First-principles data

1. Al2Pd8Mn (C2/m): r2SCAN meta-GGA Vzz(Mn) -1.89 ×10²¹ V/m², Mn quadrupolar asymmetry parameter ηQ 0.34, Mn quadrupolar coupling constant CQ (absolute value) 15.1 MHz, max. NQR freq. (Mn) 4.43 MHz, Vzz(Al) -1.04 ×10²¹ V/m², Al quadrupolar asymmetry parameter ηQ 0.50
2. MgCo (Fd-3m): r2SCAN meta-GGA Vzz(Mg) 1.25 ×10²¹ V/m², Mg quadrupolar asymmetry parameter ηQ 1, Mg quadrupolar coupling constant CQ (absolute value) 6.03 MHz, max. NQR freq. (Mg) 1.60 MHz
3. C4H10AuO2PSe2 (Iba2): r2SCAN+rVV10 Vzz(P) -2.14 ×10²¹ V/m², P quadrupolar asymmetry parameter ηQ 0.80
4. Ga2AuTi3 (P4/mmm): r2SCAN meta-GGA Vzz(Ga) -8.56 ×10²¹ V/m², Ga quadrupolar asymmetry parameter ηQ 0.00, Ga quadrupolar coupling constant CQ (absolute value) 35.4 MHz, max. NQR freq. (Ga) 17.7 MHz